DFT results

Q: What does r2SCAN give for V₄N₃ (I4/mmm, no. 139)?
A: The magnetic moment is 0.00 μB per formula unit.

Q: What does rVV10 give for Fe₂MnNi (Fm3̄m, no. 225) (remark: another spin order may be lower)?
A: The magnetic moment is 6.99 μB per formula unit.

Task: estimate the r2SCAN result for B2 ScCu.
Answer: magnetic moment 0.00 μB per formula unit

Task: estimate the PBE result for Sc₂(SO₄)₃ (R32, no. 155).
Answer: magnetic moment 0.00 μB per formula unit